First-principles data

* Hf$_3$Zr$_3$In$_2$(100) surface (space group No. 47), top layer Hf$_2$In$_2$, then HfZr$_3$: r²SCAN electron work function 3.9 eV
* TiGaAl(001) surface (space group No. 141), 18.0 Å film: r²SCAN electron work function 4.3 eV
* Hf$_2$Ta$_2$Al$_3$(10$\bar{1}$0) surface (space group No. 191), top layer Hf, then 2 Al: r²SCAN electron work function 3.6 eV
* orthorhombic SrNbO$_3$(100) surface, 5.7 Å film: r²SCAN electron work function 2.4 eV
* Hf2Zr2C3 (space group C2/m), (100) surface, ending in Zr over Hf: r²SCAN electron work function 4.6 eV
* diiron silicide(11$\bar{2}$0) surface (space group No. 164), top layer Fe$_2$Si, then Fe$_2$Si: r²SCAN electron work function 4.8 eV
* TiSbTe(001) surface (space group No. 71), 12.9 Å film: r²SCAN electron work function 4.9 eV
* 1T-moly disulfide(0001) surface (space group No. 164): r2SCAN+rVV10 electron work function 5.3 eV [measured: MoS2 (P63/mmc): work function 4.3 eV (undoped, before oxygen plasma treatment)]
* Nb$_2$WMo$_6$(100) surface (space group No. 12), 12.1 Å film: HSE06 electron work function 3.8 eV
* Ag, (311) film, about 10 Å thick: HSE06 electron work function 4.1 eV
* Pd8Pb (space group I4/mmm), (211) surface: r²SCAN electron work function 4.6 eV
* Fe$_3$S(101) surface (space group No. 82), top layer Fe, then Fe, Fe and S: r²SCAN electron work function 4.9 eV